Task: estimate the r²SCAN result for Ca3AlP3 in No. 64.
Answer: mean Bader basin volume (Ca) 14.5 Å³, mean Bader basin volume (Al) 5.9 Å³ and mean Bader basin volume (P) 38.1 Å³

Task: estimate the r²SCAN result for Mn2CoAu in No. 129.
Answer: bulk modulus 131 GPa

Q: What does r²SCAN give for SrCd2O3 in Immm?
A: The hole mass (along a) is 0.72 m_e, the hole mass (along c) is 1.1 m_e and the hole mass (along b) is 3.2 m_e.

Task: estimate the HSE result for AlB3N4 in Cm (+0.8% uniaxial strain along [100]).
Answer: calculated band gap 3.90 eV

Q: What does r²SCAN give for BaRuZnGa2 in No. 123?
A: The field gradient Vzz (Ga) is -20.4 ×10²¹ V/m², the field gradient's asymmetry (Ga) is 0.16, the quadrupole coupling size (Ga) is 84.2 MHz and the highest NQR line (Ga) is 42.3 MHz.

Task: estimate the rVV10+U result for Li2Al2SSe3 in No. 5.
Answer: elastic Debye temperature 295.0 K

Q: What does r²SCAN give for the (100) surface plane of cubic titanium trialuminide (top layer TiAl, then 2 Al)?
A: The work function is 4.25 eV.

Q: What does SevenNet-0 (machine-learned potential) give for WTa2VC3 in No. 160?
A: The lowest optical phonon at the zone centre (negative if imaginary) is 69.71 cm⁻¹.

Q: What does r2SCAN + spin-orbit coupling give for Ba2SrIn2As4 in No. 12 (remark: The undoped crystal's own electrons and holes change the coefficient by 10 μV/K or more up to 10¹⁸ per cm³ at 600 K and up to 10¹⁹ at 900 K, and the second set's often at heavier doping and lower temperature too. Those values, of which some even have their sign reversed, hang on the gap, and on giving electrons and holes the same relaxation time. r2SCAN usually makes a gap too narrow. HSE06 gives these bands a gap of 0.73 eV)?
A: The undoped carriers of each sign (300 K) is 2.1e+15 per cm³, the undoped carriers of each sign (600 K) is 6.3e+17 per cm³ and the undoped carriers of each sign (900 K) is 5.9e+18 per cm³.

Q: What does r2SCAN + spin-orbit coupling give for TlPbVCl6 in No. 149?
A: The spin magnetisation is 0.09 T.

Q: What does GGA-PBEsol give for V2SiGe in No. 4?
A: The energy of formation is -0.42 eV per atom.

Q: What does r2SCAN+rVV10 give for ErSCl in Pmmn (at 300 K)?
A: The median speed (heat carriers along the best direction) is 1.8 km/s and the median lifetime (heat carriers along the best direction) is 20 ps.

Q: What does r²SCAN give for Sr2Ir2Ge in C2/c?
A: The mean Bader basin volume (Sr) is 18.8 Å³, the mean Bader basin volume (Ir) is 28.0 Å³ and the mean Bader basin volume (Ge) is 20.9 Å³.

Q: What does GGA-PBEsol give for Fe3Pt2 in No. 123?
A: The resistivity at 300 K (a) is 4.6 μΩ cm and the resistivity at 300 K (c) is 6.8 μΩ cm.

Q: What does r2SCAN+U give for CsMgTiF6 in No. 74?
A: The net moment is 0.11 μB per atom.

Q: What does r2SCAN+rVV10 give for lanthanum orthoniobate in No. 13?
A: The net moment is 0.00 μB per atom.

Task: estimate the r2SCAN+rVV10 with HSE06 band edges result for Sr substituting for K in K8At5Br3 in No. 166 (growth environment most conducive to this defect, lattice site 6c (0, 0, 0.26)).
Answer: formation energy with Fermi level at valence band top (charge +1) -3.37 eV and formation energy with Fermi level at valence band top (charge 0) 0.49 eV

Task: estimate the r²SCAN result for Pt5Cu in C2/m.
Answer: elastic constant (C11) 315 GPa, elastic constant (C12) 211 GPa, elastic constant (C13) 214 GPa, elastic constant (C22) 381 GPa, elastic constant (C23) 177 GPa and elastic constant (C33) 381 GPa

Q: What does r2SCAN+rVV10 give for a disordered solid solution of CdSe0.486S0.514 in No. 216?
A: The mixing energy is 3.7 meV/atom, the interaction parameter is 0.029 eV per shared site, the density is 5.22 g/cm³ and the volume above Vegard's law is -0.1 %.

Q: What does r²SCAN give for Ba2LaTeO6 in No. 12?
A: The electrons per atom (filled shells, Te 5s) is 1.2, the band centre from the Fermi level (filled shells, Te 5s) is -9.97 eV, the electrons per atom (filled shells, Te 5p) is 1.5, the band centre from the Fermi level (filled shells, Te 5p) is -7.10 eV, the electrons per atom (filled shells, O 2p) is 5.0 and the band centre from the Fermi level (filled shells, O 2p) is -4.42 eV.

Q: What does MS2 give for RbAgSb2S4 in No. 5 (at the lattice parameters of RbKSb2S4) (remark: doubtful: a control may not isolate what it is meant to, or may not be quite as described)?
A: The calculated smallest direct gap is 1.850 eV.

Task: estimate the r2SCAN+rVV10 with HSE06 band edges result for P6/mmm YSi2(10-10) on Pm-3m SrTiO3(100) (remark: this method failed a lab check: a barrier's change between two metals on one substrate).
Answer: electron barrier 0.400 eV and hole barrier 2.94 eV

Task: estimate the r²SCAN result for VNiPd in No. 47.
Answer: states at the Fermi level 0.70 per eV per atom

Q: What does HSE give for CuCoPdS4 in Imma?
A: The calculated band gap is 0.39 eV.

Q: What does r²SCAN give for TaW2Mo in Imm2?
A: The energy of formation is -0.10 eV per atom.

Task: estimate the r2SCAN+U result for Sr2FeO3 in No. 71.
Answer: mean Bader charge (Sr) 1.55 e, mean Bader charge (Fe) 1.23 e and mean Bader charge (O) -1.44 e

Q: What does r²SCAN give for Cr2Rh6Pt in No. 12?
A: The largest spin moment within a sphere is 2.74 μB.

Task: estimate the r²SCAN result for Pb substituting for Al (next to 6 Al, 3 Co, 2 Ni and 3 Ru) in RuCoNiAl3 in No. 156 (1/18 substitution) (remark: doubtful: two programs disagree under PBEsol).
Answer: substitution energy 4.00 eV

Q: What does r²SCAN give for Ba2CuAu6Sn in No. 12?
A: The absorption of a small sphere in water (400 to 700 nm) is 27 μm²/μm³ and the absorption of a small sphere in water (700 to 1350 nm) is 6.1 μm²/μm³.

Q: What does r2SCAN+U give for Li4BiNiO6 in C2?
A: The nearest neighbours (Ni–O) is 1.88 Å, the nearest neighbours (Li–O) is 2.03 Å and the nearest neighbours (Bi–O) is 2.07 Å.

Q: What does r²SCAN give for Ba3SrZn4 in No. 123?
A: The width of hyperbolic range is 0.00 eV and the mean interband ε2 from 800 to 2500 nm is 25.

Task: estimate the GGA-PBEsol result for inverse spinel dizinc stannate in No. 74.
Answer: lowest optical phonon at the zone centre (negative if imaginary) 73.51 cm⁻¹, mean lattice thermal conductivity at 300 K 12.29 W/(m K) and mean lattice thermal conductivity at 300 K with a single isotope of each element 12.51 W/(m K)